Computed values

Calculations on a (0001)-oriented slab of Co (thickness of about 10 Å, with substitution of the outermost Co by Ir) with PBEsol+DMFT yield an electronic heat capacity coefficient γ of 9.315 mJ/(mol K²).

With PBEsol+DMFT, we obtain for VNb2CN2 in I4/mmm (lattice fixed to that of TiNb2CN2) an electronic heat capacity coefficient γ of 9.876 mJ/(mol K²).

With PBEsol+DMFT, we obtain for the (110) surface of HfTaMn2 in P4/mmm (4.3 Å film) an electronic heat capacity coefficient γ of 46.80 mJ/(mol K²).

Calculations on Co8Sn in I4/mmm with PBEsol+DMFT yield an electronic heat capacity coefficient γ of 159.39 mJ/(mol K²).

Calculations on LiRhIn2 in Fm-3m with PBEsol+DMFT yield an electronic heat capacity coefficient γ of 3.548 mJ/(mol K²).

Calculations on the Ti4NbGa3(101) surface in I4/mcm (slab thickness = 4.5 Å) with PBEsol+DMFT yield an electronic heat capacity coefficient γ of 26.944 mJ/(mol K²).

With PBEsol+DMFT, we obtain for TiNbMoCo in Imm2 an electronic heat capacity coefficient γ of 14.616 mJ/(mol K²).

With PBEsol+DMFT, we obtain for Ti2Si in P4/nmm an electronic heat capacity coefficient γ of 7.914 mJ/(mol K²).